Computed values

When PHS2 (space group Pna21) is calculated with r2SCAN, the r2SCAN-calculated gap in the absence of spin-orbit effects is 2.75 eV.
We ran r2SCAN on TiBeB (space group P63/mmc) and found that its E_f is -0.59 eV per atom.
When Pm-3m LaPd3(110) on F-43m NbRuSb(110) is calculated with r2SCAN+rVV10 (remark: this method failed a lab check: work of separation), the work of separation is 3.09 J/m^2.
When a missing sulfur atom (V_S) in TlNdS2 (space group R-3m) is calculated with HSE06 (remark: 4f levels left out), the (2+/+) thermodynamic transition level above the valence band edge is 1.14 eV, the (2+/+) thermodynamic transition level below the conduction band edge is 1.02 eV, the (+/0) thermodynamic transition level above the valence band edge is 1.38 eV and the donor ionization energy (+/0) is 0.78 eV.
We ran vdW-DF2 on AcSBr (space group P4/nmm) and found that its E_f is -2.49 eV per atom.
When the 155Gd Mössbauer spectrum of Ra2GdSbO6 (space group Fm-3m) is calculated with r2SCAN, the gadolinium isomer shift δIS (rel. to source in SmPd3 matrix) is 0.50 mm/s and the Gd Mössbauer quadrupole coupling constant e²qQ is 0.00 mm/s.
When SrRhGe (space group P213) is calculated with r2SCAN, the ε2^inter(3 eV) is 7.3 and the ε2^inter(5 eV) is 4.8.
We ran r2SCAN+rVV10 on CdI2-type zirconium(IV) selenide (remark: without LO-TO splitting) and found that its ω_max(Γ) is 251 cm-1.
We ran r2SCAN+rVV10 on YAgNpS4 (space group Imma) and found that its energy offset ΔE to the next same-spin valence band is 0.00 eV.
We ran r2SCAN+rVV10 on Fm-3m Fe3Al(110) on Fd-3m MgAl2O4(110) and found that its minimum interfacial distance is 2.02 Å and its interface dipole barrier is 1.24 eV.
We ran r2SCAN+rVV10 on carbon replacing nitrogen (C_N) (site 1 of 8) in W5Cr3N8 (space group P3m1) (doped with 4.17% carbon) and found that its mean density of states in a window of roughly ±0.4 eV centred on EF is 0.359 states/eV per atom, its spin polarisation near the Fermi level is 15.01 %, its total magnetization of the cell is 17.74 Bohr magnetons and its largest on-site spin moment is 1.961 Bohr magnetons.
When Ca3InO (space group P63/mmc) is calculated with r2SCAN, the net spin moment is 0.16 μB per atom.
We ran HSE06 on Sr2FeSnO6 (space group Fm-3m) and found that its calculated single-spin-channel band gap is 3.31 eV.
When NbPdPt6 (space group Fmmm) is calculated with r2SCAN, the E_f is -0.39 eV per atom.
We ran r2SCAN on Ag2ZnGa8 (space group C2/m) and found that its electric field gradient Vzz at Ag is 5.62 ×10²¹ V/m², its (Vxx − Vyy)/Vzz at the Ag site is 0.65, its electric field gradient Vzz at Zn is -1.69 ×10²¹ V/m², its (Vxx − Vyy)/Vzz at the Zn site is 0.52, its magnitude of CQ(Zn) is 4.98 MHz and its highest NQR transition frequency for Zn is 1.42 MHz.
When Na4V2O7 (space group C2/m) is calculated with r2SCAN, the E_above_hull is 35 meV atom⁻¹, the cohesive energy is 4.96 eV per atom and the ρ is 2.79 g/cc.
We ran r2SCAN on PdPtBi (space group C2/m) and found that its optical absorption per unit volume of a small spherical particle in water between 400 and 700 nm is 18 μm²/μm³ and its optical absorption per unit volume of a small spherical particle in water between 700 and 1350 nm is 4.2 μm²/μm³.
We ran the study of a defect (r2SCAN+rVV10, against HSE06's band edges) on palladium replacing copper (Pd_Cu) in CuGaTeSe (space group I212121) and found that its defect formation energy for a midgap Fermi level, minimized over the allowed atomic chemical potentials is 1.19 eV.
When Ca2ZnBi2 (space group Cmc21) is calculated with r2SCAN+rVV10, the mean Ca Bader volume is 15.6 Å³, the mean Zn Bader volume is 19.7 Å³ and the mean Bi Bader volume is 47.4 Å³.
We ran SevenNet-0 (machine-learned potential) on Fe6GaGe (space group P4/mmm) and found that its C44 is 82.70 GPa, its isotropic Poisson ratio (VRH) is 0.355, its longitudinal acoustic velocity (polycrystalline average) is 5.577 km s⁻¹, its transverse wave speed cT in a polycrystalline solid is 2.643 km s⁻¹ and its elastic Debye temperature θD is 385.2 K.
We ran r2SCAN on Y2TiPt3Al4 (space group P-4m2) and found that its bare Drude plasma energy is 3.98 eV, its lowest bare plasma energy over all polarisations is 2.83 eV, its lowest plasmon frequency is 15.38 eV, its plasmonic quality factor −ε1/ε2 at 633 nm is 0.32, its solar energy absorption of an opaque layer is 39 % and its daylight transmittance of a 10 nm film is 31 %.
When electrons in Ca2BiIrO8 (space group Cmmm) is calculated with r2SCAN + SOC (remark: The undoped crystal's own electrons and holes change the coefficient by 10 μV/K or more up to 10¹⁸ per cm³ at 300 K, up to 10²⁰ at 600 K and up to 10²¹ at 900 K, and the second set's often at heavier doping and lower temperature too. Those values, of which some even have their sign reversed, hang on the gap, and on giving electrons and holes the same relaxation time. r2SCAN usually makes a gap too narrow. HSE06 gives these bands a gap of 1.25 eV), the Seebeck coefficient at 600 K and a carrier concentration of 1e+18 cm⁻³ is 238 μV K⁻¹, the Seebeck coefficient at 600 K and a carrier concentration of 1e+19 cm⁻³ is 116 μV K⁻¹, the Seebeck coefficient at 600 K and a carrier concentration of 1e+20 cm⁻³ is -334 μV K⁻¹ and the Seebeck coefficient at 600 K and a carrier concentration of 1e+21 cm⁻³ is -193 μV K⁻¹.
When Sr2SnPbSi (space group Pm) (-2.4% biaxial strain in the (010) plane) is calculated with r2SCAN, the lowest q = 0 optical phonon frequency ν_opt (minus sign if imaginary) is 51.10 cm-1.
We ran HSE06 on carbon replacing oxygen (C_O) in melt-quenched amorphous SnO2 (averaged over sites) (remark: this method failed its lab check; a learned potential made the glass; only 1 of 6 sites gave a value) and found that its Hubbard correlation energy U_eff of the center with charge +1 is -0.90 eV.